Simulation summary

NiC4O4·6H2O (P21/c) was studied in r²SCAN+U+rVV10, where its nearest-neighbour bond length d(H–O) equals 0.98 Å, its closest C–C contact distance equals 1.21 Å, its nearest-neighbour bond length d(C–O) equals 1.25 Å and its nearest-neighbour bond length d(Ni–O) equals 2.06 Å.

PaI4Cl (I4/m) was studied in r²SCAN+rVV10, where its ΔE_hull equals 32 meV per atom, its E_coh equals 3.56 eV/atom, its D_calc equals 5.09 g/cm3 and its formation energy per atom including spin-orbit coupling equals -1.237 eV/atom.

Hg2BeTe3 (Cmc21) was studied in r²SCAN+rVV10, where its stiffness coefficient c44 equals 16.1 GPa, its stiffness coefficient c55 equals 15.9 GPa and its stiffness coefficient c66 equals 18.6 GPa.

Ag4Se (I4/m) was studied in DFT (r2SCAN), where its wavelength of the reflectance dip equals 540 nm and its reflectance at the dip equals 43 %.

Within HSE06 + spin-orbit coupling, negative charge carriers (e⁻) in Ba2P7Br (P21/m) is found to have a maximum PF/τ at 300 K of 8.7 ×10¹⁰ W/(m K² s), a maximum PF/τ at 600 K of 23 ×10¹⁰ W/(m K² s) and a maximum PF/τ at 900 K of 32 ×10¹⁰ W/(m K² s).

(I2)(AsF6) (C2/m) was studied in r²SCAN+rVV10, where its D_calc equals 4.31 g/cm3.

the CaAgF4(110) surface (I41/a) (film 8.1 angstroms in thickness) was studied in DFT-PBEsol (remark: doubtful: the cells may differ in a second way, such as a distortion that only some of them made, so their differences needn't come from the stated change), where its E_surf equals 0.33 J/m².

An iridium-on-gallium antisite in BiGaIr2S6 (P21/m) (at the chemical potential limit most favorable to the defect) was studied in r²SCAN with HSE06 band edges (remark: further charges may be stable), where its E_form (EF at midgap) equals 1.87 eV.

Within r²SCAN+rVV10, Dy(H2PO2)3 (C2/m) is found to have a mh* (DOS) of 4.5 m_0, an effective DOS Nv (T = 300 K) of 2.4e+20 cm^-3 and a splitting of the top two valence bands of 0.07 eV.

Within DFT (r2SCAN), In11Sb3O24 (P1) is found to have a calculated smallest direct gap of 1.71 eV and a calculated E_gap with SO coupling of 1.70 eV.

RuBe4Si (F-43m) (temperature: 300) was studied in Boltzmann equation in PET-MAD, on a structure that the potential relaxed and DFT didn't (remark: without scattering by electrons), where its average phonon thermal conductivity at 300 K from Boltzmann transport with an ML potential equals 19.57 W/m-K, its lattice contribution to the thermal conductivity at 300 K, maximum over all directions (Boltzmann transport, machine-learnt potential) equals 19.57 W/m-K, its smallest eigenvalue of κ_lat (ML potential, phonon BTE, T = 300 K) equals 19.57 W/m-K, its highest-to-lowest directional ratio of lattice thermal conductivity κl at 300 K obtained by solving the BTE with a machine learning potential (MLP) equals 1.00, its κL,avg (300 K, isotopically pure, BTE, MLIP) equals 20.37 W/m-K and its 300 K lattice thermal conductivity (LTC) along a from the Peierls–Boltzmann equation using a machine-learned potential equals 19.57 W/m-K.

pyrite-type PtAs2(110) with a cubic RhSi(110) overlayer was studied in r²SCAN+rVV10 with HSE06 band edges (remark: this method failed a lab check: a barrier's change between two metals on one substrate), where its n-SBH equals 0.24 eV.